{"compound": "Ca2Sb2O2Se3", "space_group": "C2/m", "method": "r2SCAN meta-GGA", "cell volume V (18 atoms) [Å³]": 397.3}
{"compound": "AlMo4Ti", "space_group": "C2/m", "method": "DFT (PBEsol)", "cell volume V (Z = 2) [Å³]": 183.1, "volume per atom [Å³]": 15.26}
{"compound": "YBa", "space_group": "P-6m2", "method": "HSEsol", "cell volume V (2 atoms) [Å³]": 82.96}
{"compound": "SnTi2B2", "space_group": "P-6m2", "method": "DFT (PBEsol)", "cell volume V (5 atoms) [Å³]": 62.80, "volume per atom [Å³]": 12.56}
{"compound": "calcite-type iron(III) borate", "method": "r2SCAN meta-GGA", "remark": "not the ground state", "cell volume V (hexagonal axes) [Å³]": 271.2, "number of atoms in the cell": 30}
{"compound": "Cd", "space_group": "Fm-3m", "method": "r2SCAN meta-GGA", "cell volume V (4 atoms) [Å³]": 87.40, "volume per atom [Å³]": 21.85}
{"compound": "ordered In0.2Al0.8As0.8Sb0.2", "space_group": "Imm2", "method": "r2SCAN meta-GGA", "cell volume V (20 atoms) [Å³]": 503.5, "volume per atom [Å³]": 25.18}
{"compound": "Cs3OI", "space_group": "P63/mmc", "method": "r2SCAN+rVV10", "cell volume V (10 atoms) [Å³]": 389.0}